Calculated properties

1. Sn(100) on B-ended AlB2(10−14) (aluminium diboride structure): r²SCAN+rVV10 interface separation energy 1.35 J/m², work of adhesion (capped at twice the metal surface energy) 1.19 J/m², angle of contact 0 degrees, interface spacing 1.85 Å
2. Pt2Si3(0001) (P63/mmc) covered by Ti2GaN(0001) (P63/mmc): r²SCAN+rVV10 work of separation per unit area 4.43 J/m², shortest distance across the interface 2.48 Å, interfacial contact potential 0.46 eV
3. GaAs(110) (F-43m) covered by SnTe(110) (Fm-3m): r²SCAN+rVV10 work of separation per unit area 0.418 J/m², shortest distance across the interface 2.63 Å, interface dipole potential -0.416 eV
4. Pbca HfO2(010) on Pmc21 AlGaN2(100) [wurtzite (11-20)]: r²SCAN+rVV10 work of separation per unit area 4.65 J/m², shortest distance across the interface 1.78 Å, interface dipole potential 0.74 eV
5. GeSb2Te4(0001) (R-3m) covered by PdAs2(111) (Pa-3): r²SCAN+rVV10 (remark: this method failed a lab check: work of separation) work of separation per unit area 0.83 J/m²
6. GdAlO3(100) (Pnma) covered by CaPtO3(110) (Cmcm): r²SCAN+rVV10 work of separation per unit area 3.88 J/m², shortest distance across the interface 1.98 Å, interface dipole potential -0.64 eV
7. BiVO4(010) (C2/c) covered by ScAlN2(010) (Pmc21) [wurtzite (10-10)]: r²SCAN+rVV10 work of separation per unit area 1.98 J/m², shortest distance across the interface 2.06 Å, interface dipole potential -2.53 eV
8. CaO(100) (Fm-3m) covered by NbAu2(10-11) (P6/mmm): r²SCAN+rVV10 (remark: this method failed a lab check: work of separation) work of separation per unit area 1.06 J/m²
9. CaTa4O11(10-12) (P6322) covered by NbN(100) (Fm-3m): r²SCAN+rVV10 (remark: this method failed a lab check: work of separation) work of separation per unit area 1.61 J/m²
10. LiNbO3(11-20) (R3c) covered by Zn2V2O7(111) (C2/m): r²SCAN+rVV10 work of separation per unit area 1.59 J/m², shortest distance across the interface 1.91 Å, interface dipole potential 0.47 eV
11. ZrO2(101) (P42/nmc) covered by Hf(0001) (P63/mmc): r²SCAN+rVV10 (remark: this method failed a lab check: work of separation) work of separation per unit area 2.36 J/m²
12. As2Se3(010) (P21/c) covered by HoTl(110) (Pm-3m): r²SCAN+rVV10 (remark: this method failed a lab check: work of separation) work of separation per unit area 2.22 J/m²